r2SCAN predicts that Mg3(BO3)F3 (P63/m) has a Bader partial charge averaged over Mg sites of 1.78 e, a Bader partial charge averaged over B sites of 2.42 e, a Bader partial charge averaged over O sites of -1.68 e and a Bader partial charge averaged over F sites of -0.90 e.

r2SCAN gives tetragonal FeRu₃Si₂ (P4/mmm, tetragonal) a Bader partial charge averaged over Fe sites of 0.61 e, a Bader partial charge averaged over Ru sites of -0.74 e and a Bader partial charge averaged over Si sites of 0.81 e.

r2SCAN+rVV10 gives trigonal LiGaHfCl₆ (P3̄1c, trigonal) a Bader partial charge averaged over Li sites of 0.91 e, a Bader partial charge averaged over Ga sites of 0.81 e, a Bader partial charge averaged over Hf sites of 2.50 e and a Bader partial charge averaged over Cl sites of -0.70 e.

r2SCAN predicts that Pd4Au3Pb (I4/mmm) has a Bader partial charge averaged over Pd sites of -0.03 e, a Bader partial charge averaged over Au sites of -0.19 e and a Bader partial charge averaged over Pb sites of 0.70 e.